First-principles data

pyrite-type PdAs2 was studied in DFT-PBEsol, where its cell volume V equals 214.9 Å³, its number of formula units Z equals 4 and its volume per atom equals 17.90 Å³. Within PBE+D3(BJ), Au1 Br4 Sc1 (C2/m, no. 12) is found to have a cell volume V of 351.5 Å³ and a number of formula units Z of 2. Within DFT-r2SCAN, Ac3 I1 (P-6m2, no. 187) is found to have a cell volume V of 176.6 Å³ and a number of atoms in the cell of 4. C13H6F5NO2 (P-1, no. 2) was studied in r²SCAN+rVV10, where its cell volume V (54 atoms) equals 533.0 Å³.